Computed values

## Nb14 Pd1 Ta1 in Cmmm
r²SCAN results
stiffness coefficient c44: 60.6 GPa
stiffness coefficient c55: 30.7 GPa
stiffness coefficient c66: 25.0 GPa

## CsCaCrCl6 in P312
HSE results
calculated band gap E_g: 4.29 eV

## La1 Pd1 Sb3 in Pbcm
r²SCAN+rVV10 results
remark: metallic, and in good metals electrons carry most of the heat
bulk/shear modulus ratio: 2.01
longitudinal elastic wave velocity (v_l): 4.00 km/s
transverse acoustic velocity: 2.19 km/s
Debye sound velocity v_D: 2.44 km/s
θ_Debye: 245 K
κ_L,min: 0.53 W/mK

## O6 Sr1 Te1 Ti1 in P312
r²SCAN results
remark: signs depend on the cell's orientation
electro-optic coefficient r22: -4.17 pm/V
electro-optic coefficient r41: 0.78 pm/V

## Ac1 F8 Hg1 Rb2 in P1̄
HSE results
largest sphere-integrated Hg moment magnitude: 0.34 μB
largest sphere-integrated F moment magnitude: 0.17 μB

## As1 C2 Nb4 Sb1 in P6̄m2
r²SCAN results
ρ × λ (worst axis): 13.7 ×10⁻¹⁶ Ω m²

## Cs1 Eu1 S4 Ta1 in P2₁/m
r²SCAN+rVV10 shifted to the HSE06 gap results
calculated offset of the absorption onset above the band gap: 0.04 eV
lowest photon energy with direct absorption coefficient α_dir ≥ 10 μm⁻¹: 2.54 eV
α_dir(589 nm): 0.00 per μm
ideal solar cell efficiency η (thickness L = 0.5 μm, direct absorption): 18.5 %

## Bi3 Se8 Ti1 Tl3 in R3̄m
r²SCAN+rVV10 results
occupation n_3d per Ti atom: 2.5
normalized first moment of the occupied Ti 3d projected density of states about the VBM: -2.30 eV
occupation n_4p per Se atom: 4.6
normalized first moment of the occupied Se 4p projected density of states about the VBM: -2.40 eV

## P1 Pt8 Y2 in Amm2
r²SCAN results
yttrium 4d density of states at the Fermi energy per eV per yttrium atom: 0.31
platinum 5d density of states at the Fermi energy per eV per platinum atom: 0.30
phosphorus 3p density of states at the Fermi energy per eV per phosphorus atom: 0.23

## N2 O1 Sr3 Zn1 in P4/mmm, 300 K
r²SCAN results
phonon frequency at 50% of cumulative κ_lat (grain size 100 nm): 93 cm⁻¹
phonon frequency at 90% of cumulative κ_lat (grain size 100 nm): 249 cm⁻¹

## Ac2 Ca1 O6 Zr1 in P2₁/c
r²SCAN shifted to the HSE06 gap results
lowest photon energy with direct absorption coefficient α_dir ≥ 1 μm⁻¹: 6.27 eV
calculated offset of the absorption onset above the band gap: 0.19 eV
lowest photon energy with direct absorption coefficient α_dir ≥ 10 μm⁻¹: 6.50 eV
α_dir(589 nm): 0.00 per μm
ideal solar cell efficiency η (thickness L = 0.5 μm, direct absorption): 0.0 %

## Cr1 Lu1 O4 in I4₁22
r²SCAN+U results
mean Lu on-site force constant: 199 N/m
mean Cr on-site force constant: 729 N/m
mean O on-site force constant: 235 N/m